First-principles data

Rh5Cr(10-10) (P-62m), slab thickness = 12.0 Å | r²SCAN+rVV10 | DOS within ~0.2 eV of E_F: 1.362 states/eV per atom
In4CuAu (I422) | DFT (LDA) | DOS within ~0.2 eV of E_F: 0.393 states/eV per atom